Computed values

Q: What does r2SCAN, harmonic give for tribarium silicate (Ba₃SiO₅) (space group I4/mcm, No. 140)?
A: The high-to-low edge ratio of the lowest-lying vibrational band gap at the r2SCAN level (1 if no gap opens) is 1.16, the r2SCAN zero-point vibrational energy is 57.2 meV per atom and the vibrational entropy S_vib at 298 K (r2SCAN) is 248.4 J/(mol K).

Task: estimate the DFT-r2SCAN result for Al₂InTi₉ (space group P4/mmm, No. 123).
Answer: energy above hull (E_hull) 29 meV per atom, cohesive energy 4.55 eV atom⁻¹, density of states at the Fermi level 0.91 per eV per atom, unrenormalized Sommerfeld coefficient γ_0 25.7 mJ/(mol K²) and theoretical density 4.85 g/cm^3

Task: estimate the self-consistent phonons (a learned potential corrected by r2SCAN+rVV10, on DFT's structure as the potential relaxed it when warm) result for HgMgSeS (space group R3m, No. 160).
Answer: SCPH phonon entropy S_ph(300 K) from an ML potential with an r²SCAN correction 151.2 J/(mol K), vibrational free energy at 300 K from SCPH with an r2SCAN-corrected potential -35.6 meV per atom, equilibrium volume at 300 K (SCPH, r2SCAN-corrected MLIP) 25.77 Å³ per atom and anharmonicity measure σ at 300 K from SCPH with an r2SCAN+rVV10-corrected potential 0.32

Task: estimate the DFT-r2SCAN result for Ir₄Er₃Ge₁₃ (space group Pm3̄n, No. 223).
Answer: energy above hull (E_hull) 63 meV per atom, density of states at the Fermi level 0.33 per eV per atom, unrenormalized Sommerfeld coefficient γ_0 15.6 mJ/(mol K²) and theoretical density 10.26 g/cm^3

Q: What does PBEsol+DMFT at 600 K with a fixed double counting give for FeSi-type manganese monosilicide (MnSi)?
A: The DMFT magnetic-ion character of the band-edge states (lesser of the two edge values, 0 if there is no gap or a broad band defines it) is 0.00 % and the electronic heat capacity coefficient by DMFT is 13.26 mJ/(mol K²).
When it is measured, the Sommerfeld coefficient is 36 mJ/(mol K²).

Q: What does DFT-r2SCAN give for Ca2Ag3TaO6 (space group C2/m)?
A: The C_V,m at 50 K is 67 J/(mol K), the C_V,m at 100 K is 124 J/(mol K), the C_V,m at 200 K is 204 J/(mol K), the C_V,m at 298 K is 245 J/(mol K), the C_V,m at 600 K is 283 J/(mol K) and the C_V,m at 1000 K is 293 J/(mol K).

Q: What does DFT-r2SCAN give for Cu₂Ni₉Mn (space group P4/mmm, No. 123)?
A: The energy above hull (E_hull) is 38 meV per atom, the cohesive energy is 4.44 eV atom⁻¹, the density of states at the Fermi level is 0.68 per eV per atom, the unrenormalized Sommerfeld coefficient γ_0 is 19.3 mJ/(mol K²) and the theoretical density is 9.06 g/cm^3.

Task: estimate the DFT-r2SCAN result for FePSe (space group P2₁/c, No. 14).
Answer: C_V,m at 50 K 5.7 J/(mol K), C_V,m at 100 K 26.1 J/(mol K), C_V,m at 200 K 54.3 J/(mol K), C_V,m at 298 K 64.2 J/(mol K), C_V,m at 600 K 72.0 J/(mol K) and C_V,m at 1000 K 73.8 J/(mol K)

Q: What does PBEsol+DMFT give for FeMnB₂ (space group Amm2, No. 38)?
A: The Sommerfeld coefficient γ is 67.56 mJ/(mol K²).

Q: What does DFT-r2SCAN give for AlNi₃Y₃ (space group Cmcm, No. 63)?
A: The energy above hull (E_hull) is 8 meV per atom, the cohesive energy is 4.74 eV atom⁻¹, the density of states at the Fermi level is 0.76 per eV per atom, the unrenormalized Sommerfeld coefficient γ_0 is 12.53 mJ/(mol K²) and the theoretical density is 5.82 g/cm^3.

Q: What does DFT-r2SCAN give for Zr2CuZn3 (space group P63/mmc)?
A: The energy above hull (E_hull) is 21 meV per atom, the cohesive energy is 3.59 eV atom⁻¹, the density of states at the Fermi level is 0.45 per eV per atom, the unrenormalized Sommerfeld coefficient γ_0 is 6.42 mJ/(mol K²) and the theoretical density is 7.56 g/cm^3.

Q: What does DFT-r2SCAN give for In₂Pd₂Ni₂ZrHf (space group P4̄m2, No. 115)?
A: The energy above hull (E_hull) is 54 meV per atom, the cohesive energy is 4.85 eV atom⁻¹, the density of states at the Fermi level is 0.67 per eV per atom, the unrenormalized Sommerfeld coefficient γ_0 is 12.56 mJ/(mol K²), the theoretical density is 10.4 g/cm^3 and the ΔH_f (incl. SOC) is -0.559 eV atom⁻¹.

Task: estimate the PBEsol+DMFT result for the (1 0 0) facet of Cu₄MnS₅ (space group I4̄, No. 82) (8.1 Å film).
Answer: Sommerfeld coefficient γ 18.51 mJ/(mol K²)

Q: What does DFT-r2SCAN give for Au (space group Im-3m)?
A: The energy above hull (E_hull) is 20 meV per atom, the cohesive energy is 3.40 eV atom⁻¹, the density of states at the Fermi level is 0.27 per eV per atom, the unrenormalized Sommerfeld coefficient γ_0 is 0.63 mJ/(mol K²), the theoretical density is 18.56 g/cm^3 and the ΔH_f (incl. SOC) is 0.021 eV atom⁻¹.
Experiment gives Au (Fm-3m) a cohesive energy of 3.82 eV per atom (298 K), a Sommerfeld coefficient of 0.743 mJ/(mol K²) (low-temperature calorimetry) and a density of 19.32 g/cm³ (cast).

Q: What does DFT-r2SCAN give for ZrNi9Zn2 (space group P4/mmm)?
A: The energy above hull (E_hull) is 35 meV per atom, the cohesive energy is 4.42 eV atom⁻¹, the density of states at the Fermi level is 0.60 per eV per atom, the unrenormalized Sommerfeld coefficient γ_0 is 17.0 mJ/(mol K²) and the theoretical density is 8.93 g/cm^3.

Q: What does DFT-r2SCAN give for Ga₃PdSc₂ (space group Fmmm, No. 69)?
A: The energy above hull (E_hull) is 47 meV per atom, the cohesive energy is 4.21 eV atom⁻¹, the density of states at the Fermi level is 0.57 per eV per atom, the unrenormalized Sommerfeld coefficient γ_0 is 8.04 mJ/(mol K²) and the theoretical density is 6.42 g/cm^3.

Q: What does a learned potential, harmonic, at constant volume, without any electrons' part, on a structure that the potential relaxed and DFT didn't give for NbCuAg₁₅P₁₅N₃₂ (space group I4̄, No. 82) (element: Cu)?
A: The lattice specific heat C_v at 298 K (harmonic phonons, ML potential) is 1050 J/(mol K).

Task: estimate the DFT-r2SCAN result for PtCaSbO₆ (space group P3̄1c, No. 163).
Answer: C_V,m at 50 K 25.2 J/(mol K), C_V,m at 100 K 68.4 J/(mol K), C_V,m at 200 K 132.3 J/(mol K), C_V,m at 298 K 169.2 J/(mol K), C_V,m at 600 K 207.9 J/(mol K) and C_V,m at 1000 K 217.8 J/(mol K)

Q: What does DFT-r2SCAN give for Zn₄CuPt₃Ba₂ (space group P4̄m2, No. 115)?
A: The energy above hull (E_hull) is 49 meV per atom, the cohesive energy is 3.66 eV atom⁻¹, the density of states at the Fermi level is 0.36 per eV per atom, the unrenormalized Sommerfeld coefficient γ_0 is 8.4 mJ/(mol K²), the theoretical density is 9.54 g/cm^3 and the ΔH_f (incl. SOC) is -0.542 eV atom⁻¹.

Task: estimate the DFT-r2SCAN result for Pd₂Co₂ZrHf₂As₄ (space group Pm, No. 6).
Answer: energy above hull (E_hull) 44 meV per atom, cohesive energy 5.09 eV atom⁻¹, density of states at the Fermi level 0.33 per eV per atom, unrenormalized Sommerfeld coefficient γ_0 8.6 mJ/(mol K²), theoretical density 9.66 g/cm^3 and ΔH_f (incl. SOC) -0.768 eV atom⁻¹

Task: estimate the r2SCAN+rVV10 result for OsTb₆I₁₀ (space group P1̄, No. 2).
Answer: S_vib(50 K) 182 J/(mol K), S_vib(100 K) 400 J/(mol K), S_vib(200 K) 670 J/(mol K), S_vib(298 K) 835 J/(mol K), S_vib(600 K) 1127 J/(mol K) and S_vib(1000 K) 1345 J/(mol K)

Q: What does DFT-r2SCAN give for Pt₂Ni₆Sb (space group P1̄, No. 2)?
A: The energy above hull (E_hull) is 70 meV per atom, the cohesive energy is 4.72 eV atom⁻¹, the density of states at the Fermi level is 0.99 per eV per atom, the unrenormalized Sommerfeld coefficient γ_0 is 21.06 mJ/(mol K²), the theoretical density is 12.62 g/cm^3 and the ΔH_f (incl. SOC) is -0.073 eV atom⁻¹.

Q: What does DFT-r2SCAN give for FeCoIr4 (space group Cmc21)?
A: The energy above hull (E_hull) is 78 meV per atom, the cohesive energy is 6.32 eV atom⁻¹, the density of states at the Fermi level is 0.99 per eV per atom, the unrenormalized Sommerfeld coefficient γ_0 is 13.92 mJ/(mol K²), the theoretical density is 18.2 g/cm^3 and the ΔH_f (incl. SOC) is -0.014 eV atom⁻¹.

Task: estimate the DFT-r2SCAN result for AlCrFe₂ (space group P4/mmm, No. 123).
Answer: energy above hull (E_hull) 221 meV per atom, cohesive energy 4.05 eV atom⁻¹, density of states at the Fermi level 0.77 per eV per atom, unrenormalized Sommerfeld coefficient γ_0 7.24 mJ/(mol K²) and theoretical density 6.59 g/cm^3